Crystal  Space group  Theory  Result
Rb₂SnP₂ (rubidium tin phosphide)  Ibam, No. 72  r2SCAN+rVV10 shifted to the HSE06 gap  refractive index n_a at 589 nm 2.53; b-axis refractive index at 589 nm 2.58; n (E ∥ c, λ = 589 nm) 2.89
Ti2HfZrRh12  I4/mmm  PET-OMat-S (machine-learned potential)  lowest zone-center optical phonon frequency (negative if imaginary) 100.3 cm^-1